DFT results

| Compound | Symmetry | Theory | C44 [GPa] | C55 [GPa] | C66 [GPa] | C15 [GPa] | C25 [GPa] | C35 [GPa] |
|---|---|---|---|---|---|---|---|---|
| Au3SiP7 | P21/m | DFT (r2SCAN) | 43.1 | 35.4 | 68.1 | 15.0 | -13.3 | 2.5 |